DFT results

Within HISS, a neutral In monovacancy (site 3 of 4) in orthorhombic IrIn5 in Pmma, No. 51 (24 atoms/cell) is found to have an electronic density of states near the Fermi level (within about 0.4 eV) of 0.329 states/eV per atom.
Within mBEEF, a neutral Zr monovacancy (site 2 of 2) in hexagonal ordered Zr3Ga0.5Al0.5 in P-6m2, No. 187 (24 atoms/cell) is found to have an electronic density of states near the Fermi level (within about 0.4 eV) of 0.922 states/eV per atom.